DFT results

* CaY2Te2Se2 [P2/m]: HSEsol heat of formation -1.9 eV per atom
* YSbO2I2 [Cm]: r²SCAN+rVV10 heat of formation -2.0 eV per atom
* Cs4MgBr6 [P4/mnc]: DFT-r2SCAN heat of formation -1.9 eV per atom
* PbTaO4 [C2/c]: r²SCAN+rVV10 heat of formation -2.3 eV per atom
* RbCuTe4 [P212121]: r²SCAN+rVV10 heat of formation -0.4 eV per atom
* GaSnO(BO3) [P1]: r²SCAN+rVV10 heat of formation -2.0 eV per atom
* LiScCoSn [F-43m]: DFT-r2SCAN heat of formation -0.4 eV per atom
* InNbO4 [P2/c]: r²SCAN+rVV10 heat of formation -2.6 eV per atom
* Li3Mn5N8 [R-3m]: DFT-r2SCAN heat of formation -0.5 eV per atom
* HfSnO4 [Cmmm]: DFT-PBEsol heat of formation -2.6 eV per atom
* HfRe2N [I4/mmm]: DFT-r2SCAN heat of formation -0.8 eV per atom
* KScNb2O6 [P4/mmm]: DFT-PBE heat of formation -2.4 eV per atom
* Os3Be2Si4 [Fddd]: DFT-r2SCAN heat of formation -0.3 eV per atom
* Ag2PtBr6 [R-3]: r²SCAN+rVV10 heat of formation -0.4 eV per atom; vs experiment: Ag2PtBr6 (phase not stated): formation enthalpy = -398 kJ/mol (single crystal, 298 K)
* Y2BiTh2O6 [I4/mmm]: DFT-r2SCAN heat of formation -3.6 eV per atom
* Fe3Cr8S16 [P-4m2]: DFT-r2SCAN heat of formation -0.9 eV per atom
* Cs3RbF4 [Pm-3m]: DFT-r2SCAN heat of formation -2.9 eV per atom
* SrMnHf2O6 [Pmc21]: r²SCAN+U heat of formation -3.4 eV per atom
* Ba6Cr5SiO16 [Imm2]: r²SCAN+U heat of formation -2.8 eV per atom
* Li3GeVO5 [C2/m]: r²SCAN+U+rVV10 heat of formation -2.3 eV per atom
* AgAu(CN)4 [P2/c]: DFT-r2SCAN heat of formation 0.6 eV per atom
* BaCdC4 [Fmmm]: DFT-PBEsol heat of formation -0.2 eV per atom
* Li3Cu2P2 [P63mc]: DFT-r2SCAN heat of formation -0.5 eV per atom
* CaBeAl2Si [I4mm]: DFT-r2SCAN heat of formation -0.3 eV per atom
* Hg2CoPt3Se6 [P-3m1]: DFT-r2SCAN heat of formation -0.4 eV per atom
* Ca3SnGe2Te6 [Pm]: rev-vdW-DF2 heat of formation -0.9 eV per atom
* MnCl [Cmcm]: r²SCAN+U+rVV10 heat of formation -0.9 eV per atom
* FeScO3 [P63/mmc]: r²SCAN+U heat of formation -2.8 eV per atom
* RbMgSbCl6 [F-43m]: r²SCAN+rVV10 heat of formation -1.7 eV per atom
* TiRu2Cu [P4/mmm]: PET-OMat-S (machine-learned potential) heat of formation -0.2 eV per atom
* CaAgI3 [C2/m]: r²SCAN+rVV10 heat of formation -1.2 eV per atom
* NaRuSb [P4/nmm]: DFT-r2SCAN heat of formation -0.3 eV per atom